With rVV10, we obtain for monoclinic Pb3Te2Br2 (C2/m, monoclinic) (+1.5% isotropic strain within the (001) plane) an onset of strong absorption (10 per μm) of 1.684 eV, a reflectance at 589 nm of 47.53 %, a refractive index at 589 nm of 4.482, an extinction coefficient at 589 nm of 2.029, a refractive index at 193 nm of 1.061 and an extinction coefficient at 193 nm of 1.320.
With r2SCAN, we obtain for CuMg30AlO32 (P4/mmm) a formation energy of -2.90 eV/atom.
Calculations on cubic Fr2AgMoCl6 (Fm-3m, cubic) with r2SCAN+U+rVV10 yield a Curie Weiss temperature of -15 K.
With HSE06, we obtain for tetragonal LiIn3Mn4Sn4 (I4mm, tetragonal) a net magnetic moment of 1.42 μB/atom.